First-principles data

Q: What does r2SCAN give for Cu2Cr3SnS8 in R-3m, No. 166?
A: The elastic constant (C11) is 141 GPa, the elastic constant (C12) is 62.2 GPa, the elastic constant (C13) is 65.2 GPa, the elastic constant (C33) is 155 GPa, the elastic constant (C44) is 38.8 GPa and the elastic constant (C14) is 3.2 GPa.

Q: What does r2SCAN give for Sc8Ni2Zn in C2/m?
A: The elastic constant (C11) is 99.1 GPa, the elastic constant (C12) is 40.6 GPa, the elastic constant (C13) is 52.6 GPa, the elastic constant (C22) is 116 GPa, the elastic constant (C23) is 51.5 GPa and the elastic constant (C33) is 87.0 GPa.

Task: estimate the r2SCAN result for Zn2ZrF8 in C2/m, No. 12.
Answer: elastic constant (C44) 26.4 GPa, elastic constant (C55) 17.4 GPa, elastic constant (C66) 19.4 GPa, elastic constant (C15) -27.3 GPa, elastic constant (C25) -3.3 GPa and elastic constant (C35) -5.9 GPa

Task: estimate the r2SCAN result for Ca2Ni5B4 in C2/m.
Answer: elastic constant (C46) -18.8 GPa

Task: estimate the r2SCAN result for Ag2Sb2S5 in P-1, No. 2.
Answer: elastic constant (C44) 22.0 GPa, elastic constant (C55) 12.1 GPa, elastic constant (C66) 12.0 GPa, elastic constant (C14) 1.5 GPa, elastic constant (C15) -7.2 GPa and elastic constant (C16) -4.8 GPa

Task: estimate the r²SCAN+rVV10 result for IrTeSe4 in C2/m.
Answer: elastic constant (C44) 45.9 GPa, elastic constant (C55) 31.4 GPa, elastic constant (C66) 14.4 GPa, elastic constant (C15) -34.4 GPa, elastic constant (C25) 4.9 GPa and elastic constant (C35) -16.2 GPa

Q: What does r2SCAN give for YbTaO4 in C2/c, No. 15?
A: The elastic constant (C11) is 297 GPa, the elastic constant (C12) is 92.2 GPa, the elastic constant (C13) is 160 GPa, the elastic constant (C22) is 256 GPa, the elastic constant (C23) is 94.1 GPa and the elastic constant (C33) is 297 GPa.

Task: estimate the r2SCAN result for ZnScInS4 in Imma.
Answer: elastic constant (C11) 132 GPa, elastic constant (C12) 42.5 GPa, elastic constant (C13) 60.3 GPa, elastic constant (C22) 139 GPa, elastic constant (C23) 66.8 GPa and elastic constant (C33) 110 GPa

Task: estimate the r²SCAN+rVV10 result for Bi2SeS2 in Immm, No. 71.
Answer: elastic constant (C11) 86.6 GPa, elastic constant (C12) 26.6 GPa, elastic constant (C13) 21.6 GPa, elastic constant (C22) 136 GPa, elastic constant (C23) 31.3 GPa and elastic constant (C33) 40.6 GPa

Q: What does r²SCAN+U+rVV10 give for InVSbF6 in P3, No. 143?
A: The elastic constant (C15) is -5.6 GPa.

Q: What does r2SCAN give for Th2Zn17 in R-3m?
A: The elastic constant (C11) is 193 GPa, the elastic constant (C12) is 61.9 GPa, the elastic constant (C13) is 51.3 GPa, the elastic constant (C33) is 201 GPa, the elastic constant (C44) is 65.3 GPa and the elastic constant (C14) is -0.9 GPa.

Q: What does r2SCAN give for Nb2Fe3Ge in P6_3/mmc, No. 194?
A: The elastic constant (C11) is 344 GPa, the elastic constant (C12) is 128 GPa, the elastic constant (C13) is 90.4 GPa, the elastic constant (C33) is 283 GPa and the elastic constant (C44) is 72.0 GPa.

Q: What does r2SCAN give for MnFeB2 in Amm2, No. 38?
A: The elastic constant (C11) is 511 GPa, the elastic constant (C12) is 152 GPa, the elastic constant (C13) is 107 GPa, the elastic constant (C22) is 396 GPa, the elastic constant (C23) is 123 GPa and the elastic constant (C33) is 488 GPa.

Task: estimate the r²SCAN+rVV10 result for MgAl2Se4 in I-4, No. 82.
Answer: elastic constant (C16) 1.9 GPa

Q: What does r²SCAN+rVV10 give for ZnIn2Se4 in I-4?
A: The elastic constant (C16) is 0.4 GPa.

Q: What does r2SCAN give for monoclinic Gd2Mo3O12?
A: The elastic constant (C11) is 115 GPa, the elastic constant (C12) is 33.0 GPa, the elastic constant (C13) is 78.9 GPa, the elastic constant (C22) is 122 GPa, the elastic constant (C23) is 58.2 GPa and the elastic constant (C33) is 117 GPa.

Task: estimate the r2SCAN result for ZrCuZn3 in P21/m.
Answer: elastic constant (C11) 134 GPa, elastic constant (C12) 86.8 GPa, elastic constant (C13) 103 GPa, elastic constant (C22) 202 GPa, elastic constant (C23) 78.1 GPa and elastic constant (C33) 187 GPa

Task: estimate the r2SCAN result for KCdZn2(BO3)2F in P-31c, No. 163.
Answer: elastic constant (C11) 194 GPa, elastic constant (C12) 93.6 GPa, elastic constant (C13) 52.8 GPa, elastic constant (C33) 95.0 GPa, elastic constant (C44) 20.6 GPa and elastic constant (C15) -3.8 GPa

Q: What does r2SCAN give for Sr2BiV3O11 in P-1, No. 2?
A: The elastic constant (C24) is 8.5 GPa, the elastic constant (C25) is 1.2 GPa, the elastic constant (C26) is 5.1 GPa, the elastic constant (C34) is 2.5 GPa, the elastic constant (C35) is -3.0 GPa and the elastic constant (C36) is 1.9 GPa.

Q: What does r2SCAN give for CsRbGa2As2O7 in Imm2, No. 44?
A: The elastic constant (C11) is 130 GPa, the elastic constant (C12) is 33.0 GPa, the elastic constant (C13) is 40.1 GPa, the elastic constant (C22) is 57.9 GPa, the elastic constant (C23) is 41.0 GPa and the elastic constant (C33) is 64.0 GPa.

Task: estimate the r2SCAN result for ZnGeN2 in P2_1/c, No. 14.
Answer: elastic constant (C46) 6.2 GPa

Q: What does r2SCAN give for Ni4AlGe in Pmc2_1, No. 26?
A: The elastic constant (C44) is 41.1 GPa, the elastic constant (C55) is 92.0 GPa and the elastic constant (C66) is 92.8 GPa.

Q: What does r²SCAN+rVV10 give for AgSbTeSe in P4/mmm, No. 123?
A: The elastic constant (C11) is 103 GPa, the elastic constant (C12) is 78.6 GPa, the elastic constant (C13) is 33.1 GPa, the elastic constant (C33) is 111 GPa, the elastic constant (C44) is 15.8 GPa and the elastic constant (C66) is 46.8 GPa.

Task: estimate the r2SCAN result for CsLaP4O12 in P2_1, No. 4.
Answer: elastic constant (C46) 4.3 GPa

Q: What does r2SCAN give for Zr3GeAs2 in Immm?
A: The elastic constant (C44) is 45.0 GPa, the elastic constant (C55) is 127 GPa and the elastic constant (C66) is 45.0 GPa.

Q: What does r2SCAN give for ordered W0.875Mo0.125 in R-3m, No. 166?
A: The elastic constant (C11) is 516 GPa, the elastic constant (C12) is 208 GPa, the elastic constant (C13) is 219 GPa, the elastic constant (C33) is 507 GPa, the elastic constant (C44) is 164 GPa and the elastic constant (C14) is 15.6 GPa.

Q: What does r2SCAN give for ScNiRhAu in Pmmm, No. 47?
A: The elastic constant (C11) is 247 GPa, the elastic constant (C12) is 140 GPa, the elastic constant (C13) is 129 GPa, the elastic constant (C22) is 245 GPa, the elastic constant (C23) is 131 GPa and the elastic constant (C33) is 244 GPa.

Task: estimate the r2SCAN result for Ta2NiP in P2_1/m, No. 11.
Answer: elastic constant (C11) 420 GPa, elastic constant (C12) 173 GPa, elastic constant (C13) 161 GPa, elastic constant (C22) 418 GPa, elastic constant (C23) 183 GPa and elastic constant (C33) 370 GPa

Task: estimate the r2SCAN result for ordered ScPtIn0.5Ga1.5 in Cm, No. 8.
Answer: elastic constant (C44) 81.9 GPa, elastic constant (C55) 63.9 GPa, elastic constant (C66) 42.0 GPa, elastic constant (C15) 2.2 GPa, elastic constant (C25) 1.8 GPa and elastic constant (C35) 5.3 GPa

Task: estimate the r2SCAN result for Ba2(O2)F6 in P-1, No. 2.
Answer: elastic constant (C44) 16.6 GPa, elastic constant (C55) 7.7 GPa, elastic constant (C66) 16.0 GPa, elastic constant (C14) -3.1 GPa, elastic constant (C15) -0.6 GPa and elastic constant (C16) 1.3 GPa

Task: estimate the r2SCAN result for Ba4Ag2Zn in I4/mmm.
Answer: elastic constant (C11) 36.5 GPa, elastic constant (C12) 11.3 GPa, elastic constant (C13) 11.9 GPa, elastic constant (C33) 37.0 GPa, elastic constant (C44) 9.2 GPa and elastic constant (C66) 8.4 GPa

Q: What does r2SCAN give for Sc4RuIr2 in R-3m?
A: The elastic constant (C11) is 193 GPa, the elastic constant (C12) is 95.3 GPa, the elastic constant (C13) is 108 GPa, the elastic constant (C33) is 174 GPa, the elastic constant (C44) is 60.6 GPa and the elastic constant (C14) is 21.4 GPa.